Computed values

[r2SCAN] amorphous Si₀.₅₁Mg₀.₄Ta₀.₀₉O₁.₆₄₅ (remark: a learned potential made the glass): formation energy = -2.918 eV/atom
[r2SCAN] amorphous Si₀.₈Sc₀.₂O₁.₉ (remark: a learned potential made the glass): formation energy = -3.046 eV/atom
[r2SCAN] amorphous Si69La31 oxide (remark: a learned potential made the glass): formation energy = -3.168 eV/atom
[r2SCAN+D3] amorphous Ge₃₅Sb₇Te₅₈ (remark: a learned potential made the glass): formation energy = 0.033 eV/atom
[r2SCAN+D3] amorphous As₁₂Ge₆Se₃₁.₂Te₅₀.₈ (remark: a learned potential made the glass): formation energy = 0.043 eV/atom
[r2SCAN] amorphous Si48Sr47Ti5 oxynitride with 39% N (remark: a learned potential made the glass): formation energy = -2.370 eV/atom
[r2SCAN] amorphous Si₀.₇₇Al₀.₂₃OxNy (N/(N+O) = 0.13) (remark: a learned potential made the glass): formation energy = -2.646 eV/atom